formula, space group, theory, remark, result
Cs4Sc4NbP7S28, P1, HSEsol, -, volume of the unit cell (44 atoms) 1162 Å³; volume per atom 26.41 Å³
Fe2PtNi, Pmm2, EAM (force field), -, volume of the unit cell 46.86 Å³; number of formula units Z 1; volume per atom 11.71 Å³
HgIn2SnP4, I-4, HSE, -, volume of the unit cell 408.2 Å³; number of atoms in the cell 16; volume per atom 25.51 Å³
InGaAlN3, I4mm, r²SCAN, -, volume of the unit cell (12 atoms) 130.5 Å³
C12H11IO4, P-1, r²SCAN+rVV10, -, volume of the unit cell 570.1 Å³; number of atoms in the cell 56
BaGa4, I4/mmm, optB86b-vdW, -, volume of the unit cell 224.9 Å³; number of formula units Z 2; volume per atom 22.49 Å³
CuAuTe, Cmcm, optB88-vdW, -, volume of the unit cell 285.0 Å³; number of atoms in the cell 12; volume per atom 23.75 Å³
Nb2Ni3, C2/m, HSE12, -, volume of the unit cell (Z = 2) 132.7 Å³
In3PTe3, Cc, r²SCAN, -, volume of the unit cell 927.4 Å³; number of formula units Z 4
Al2LaSi2, P4/mmm, GGA-PBEsol, -, volume of the unit cell (5 atoms) 94.84 Å³
Ge4TeSe3, Pmn21, HSEsol, -, volume of the unit cell (16 atoms) 375.0 Å³
SnCdO2, P4mm, r²SCAN+D3(BJ), -, volume of the unit cell 66.76 Å³; number of formula units Z 1; volume per atom 16.69 Å³
TaNb3Co4Si4, P-43m, GGA-PBEsol, -, volume of the unit cell 173.3 Å³; number of atoms in the cell 12
Ba2MnZn2Sb2O2, I4/mmm, r²SCAN, -, volume of the unit cell (Z = 2) 387.4 Å³
MgZnO2, P3m1, SevenNet-l3i5+D3(BJ) (machine-learned potential), -, volume of the unit cell 48.13 Å³; number of atoms in the cell 4
Li8Cd, I4/mmm, r²SCAN, -, volume of the unit cell 353.9 Å³; number of atoms in the cell 18
ZrTi2N3, I4/mmm, BLYP, -, volume of the unit cell 132.5 Å³; number of formula units Z 2
LiCd2GaS4, I-4, GGA-PBEsol, -, volume of the unit cell (16 atoms) 354.2 Å³
LiC2O2, C2/m, HISS, -, volume of the unit cell (Z = 4) 221.3 Å³
Ba2CuGa, R3m, rev-vdW-DF2, -, "volume of the unit cell (hexagonal axes, 12 atoms) 442.8 Å³"
CuCd3, Pm-3m, r²SCAN, -, volume of the unit cell (Z = 1) 73.30 Å³
Sc2Fe5CoB2, P4/mbm, r²SCAN, -, volume of the unit cell (Z = 2) 232.6 Å³
Ga5N2P2Sb, I-4m2, r²SCAN, -, volume of the unit cell 355.2 Å³; number of formula units Z 2
FeGa6Ge2, P-62m, HSE, -, volume of the unit cell 148.6 Å³; number of formula units Z 1
LiLaMo2O8, I-4, MACE-MPA-0 (machine-learned potential), -, volume of the unit cell (24 atoms) 336.0 Å³
VMoNi4, C2/m, GGA-PBE, -, volume of the unit cell (Z = 2) 143.0 Å³; volume per atom 11.92 Å³
chalcopyrite AgGaS2, I-42d, MS0, -, volume of the unit cell 345.7 Å³; number of atoms in the cell 16; volume per atom 21.61 Å³
Co9S8, Fm-3m, r²SCAN, -, volume of the unit cell 919.4 Å³; number of atoms in the cell 68
NaNCO, R3m, DFT-LDA, -, "volume of the unit cell (hexagonal axes, Z = 3) 154.9 Å³"
SrZn2P2, P-3m1, vdW-DF-C09, -, volume of the unit cell 101.1 Å³; number of atoms in the cell 5
Ni2AuCd, P4/mmm, r²SCAN+SOC, -, volume of the unit cell 56.66 Å³; number of formula units Z 1; volume per atom 14.16 Å³
Mg2Pd, P6222, EAM (force field), doubtful: it relaxed to a cell whose proportions differ from the given one's by over 8%, volume of the unit cell 368.2 Å³; number of formula units Z 6; volume per atom 20.46 Å³